crystal; symmetry; theory; remark; magnetic moment [μB/formula unit]
MnFeAl₂Sn₂; P4̄m2, No. 115; DFT (PBE); another spin order may be lower; 2.22
Fe2VO5; Cc; hybrid DFT (HSE06); -; 0.00
NiIr₂O₆; P321, No. 150; DFT (r2SCAN); -; 1.70
CuCoF6; C2/m; r2SCAN+U; -; 2.0
Co4Pt3Pd; Pmmm; DFT-LDA; another spin order may be lower; 8.46
Rh₃V₂O₁₀; P4₂/mnm, No. 136; r2SCAN+rVV10; the magnetic order is undecided; 1.00
LiBC₇; Pmmm, No. 47; DFT (r2SCAN); -; 0.00
CaCuO₂; Cmcm, No. 63; DFT (r2SCAN); -; 0.00